PBE+D3(BJ) gives a 2D slab of In2SbBi in P4mm, #99 (layer count 2) an energy of cleavage of 0.90 J m⁻².
optB88-vdW predicts that a 2D slab of GeSb2Se2Te2 in R3m, #160 (number of layers: 1) has an energy of cleavage of 0.42 J m⁻².